MoCd4 in Im-3m, #229; optB86b-vdW+SOC (remark: another spin order may be lower); total magnetic moment per formula unit 2.24 μB
Cu2IrO5 in Pnna; r2SCAN; net moment 0.00 μB/formula unit
La4Ge3 in I-43d, #220; HSE06; total magnetic moment 0.00 μB/formula unit
CsBa6Zr7O21 in P6_3/mmc, #194; r2SCAN (remark: the magnetic order is undecided); total spin moment per formula unit 1.00 μB